Calculated properties

compound  symmetry  functional  result
Zr2Al  Cmcm  r²SCAN  resistivity times mean free path along worst axis 20.3 ×10⁻¹⁶ Ω m²
FePt2  P-62m  r²SCAN  resistivity times mean free path along worst axis 19.9 ×10⁻¹⁶ Ω m²; spin polarisation of current 26 %
FeInUS3  Cmcm  r²SCAN  resistivity times mean free path along worst axis 457 ×10⁻¹⁶ Ω m²; spin polarisation of current -100 %
Ba2GaAl4Si3  P-4m2  r²SCAN  resistivity times mean free path along worst axis 102 ×10⁻¹⁶ Ω m²
Ca2MgCu4Si3  P-4m2  r²SCAN  resistivity times mean free path along worst axis 13.3 ×10⁻¹⁶ Ω m²
Ba2Rh3PdSb4  P-4m2  r²SCAN  resistivity times mean free path along worst axis 43.1 ×10⁻¹⁶ Ω m²
Sr2Ir4SnSb3  P-4m2  r²SCAN  resistivity times mean free path along worst axis 83.2 ×10⁻¹⁶ Ω m²
InSnSe3  P-1  r2SCAN+rVV10  resistivity times mean free path along worst axis 121 ×10⁻¹⁶ Ω m²